DFT results

When tetragonal AlCo$_2$Hf$_2$ (space group #127) is calculated with r2SCAN, the bulk modulus K is 139 GPa. We ran r2SCAN on monoclinic PtNiCo$_6$ (space group #12) and found that its bulk modulus K is 213 GPa. We ran r²SCAN+rVV10 on monoclinic PdSe$_2$O$_5$ (space group #15) and found that its bulk modulus K is 29 GPa. We ran r2SCAN on LaWB4 (space group P6/mmm) and found that its bulk modulus K is 216 GPa.